Computed values

Task: estimate the r2SCAN+rVV10 result for K2Tl2Se2S (space group C2/m).
Answer: volume of the unit cell 447.3 Å³ and number of atoms in the cell 14